Computed values

According to r2SCAN+rVV10, Ca6Ge2NS (P21/c, monoclinic) has a principal component of the electric field gradient at the germanium site of 5.23 ×10²¹ V/m², an EFG asymmetry parameter η at the Ge site of 0.69, a modulus of the germanium nuclear quadrupole coupling e²Qq/h of 24.8 MHz, a highest-frequency Ge NQR line of 3.96 MHz, a principal component of the electric field gradient at the nitrogen site of 0.39 ×10²¹ V/m² and an EFG asymmetry parameter η at the N site of 0.75.
According to r2SCAN+rVV10, the (110) face of BiIn2Te4 (P4/nnc, tetragonal) (terminated by half a plane of Bi, with Te beneath, from the bulk band edges) has a VBM depth below vacuum of 5.05 eV.
At the r²SCAN level, Pa2ScB6C3 (P6/mmm, hexagonal) shows a product of resistivity and electron mean free path along the least favourable axis of 17.2 ×10⁻¹⁶ Ω m² and a degree of spin polarization of the current of 0.0 %.
At the r²SCAN level, YAg7Ga5 (Imm2) shows a mean net atomic charge of Y from Bader analysis of 1.71 e, a mean net atomic charge of Ag from Bader analysis of -0.28 e and a mean net atomic charge of Ga from Bader analysis of 0.05 e.
At the GGA-PBEsol level, Ta3Ru (Fm-3m, cubic) shows an electronic density of states near the Fermi level (within about 0.2 eV) of 0.578 states/eV per atom, an average vF of 5.268 10⁵ m/s, an intraband plasma frequency ωp (isotropic average) of 5.871 eV, an orientation-averaged ρλ product of 9.889 10⁻¹⁶ Ω m² and a total energy with respect to the P4/mmm structure of 50.63 meV/atom.
According to r²SCAN, NaLi2GaSb2 (Pmc21, orthorhombic) has a Li–Sb nearest-neighbor distance of 2.73 Å, a Ga–Sb nearest-neighbor distance of 2.75 Å and a Na–Sb nearest-neighbor distance of 3.07 Å.
According to r²SCAN, CaAgAu (Pnma, orthorhombic) has a ħω_p of 4.24 eV, a Fermi velocity vF (rms) of 6.43 ×10⁵ m/s, a product of electrical resistivity ρ and carrier mean free path λ of 18.9 ×10⁻¹⁶ Ω m², a minimum unscreened plasma frequency of 4.15 eV, a maximum plasma frequency of 4.39 eV and a ρλ along the most favorable axis of 18.5 ×10⁻¹⁶ Ω m².
According to r²SCAN, AgNi2S4 (Fd-3m, cubic) has a principal component of the electric field gradient at the silver site of 0.00 ×10²¹ V/m², a principal component of the electric field gradient at the nickel site of -0.37 ×10²¹ V/m², an EFG asymmetry parameter η at the Ni site of 0.00, a modulus of the nickel nuclear quadrupole coupling e²Qq/h of 1.46 MHz, a highest-frequency Ni NQR line of 0.730 MHz and a principal component of the electric field gradient at the sulfur site of -0.37 ×10²¹ V/m².